tetragonal Hf2Co2Al (space group P4/mbm); DFT (r2SCAN); ρ: 10.44 g/cc; ΔE vs. competing phases: 112 meV/atom; crystal binding energy relative to isolated atoms: 5.53 eV/atom; density of states at the Fermi energy: 0.69 per eV per atom
tetragonal LaPaN2Te (space group I4mm); DFT (r2SCAN); mass-specific isochoric heat capacity at 298 K: 0.203 J/(g K)